Calculated properties

At the DFT (PBEsol) level, In₄S₄SeTe in C2/m shows a unit-cell volume of 455.2 Å³ and a number of atoms in the cell of 20. According to DFT-LDA, TiBi₂ in Fddd has a cell volume V of 1107 Å³ and a number of formula units Z of 16. At the DFT (r2SCAN) level, VNb in Cmmm shows a volume of the unit cell of 63.00 Å³, a number of formula units Z of 2 and a volume per atom of 15.75 Å³. At the DFT-LDA level, TaFeSi in Pnma shows a unit cell volume of 153.1 Å³, a number of formula units Z of 4 and a volume per atom of 12.76 Å³. According to DFT (PBE), Fe₆AlAsN₂ in I-42m has a unit cell volume of 209.1 Å³, a number of atoms in the cell of 20 and a volume per atom of 10.45 Å³. According to r2SCAN+rVV10, AuSn₂SiAs₃ in Pc has a unit-cell volume of 328.3 Å³, a number of atoms in the cell of 14 and a volume per atom of 23.45 Å³. According to r2SCAN+rVV10, BeZnSi2As4 in I-4 has a cell volume V (16 atoms) of 320.0 Å³ and a volume per atom of 20.00 Å³. According to DFT (PBE), KCd₄P₃ in P4/mmm has a conventional cell volume of 204.6 Å³, a number of formula units Z of 1 and a volume per atom of 25.58 Å³.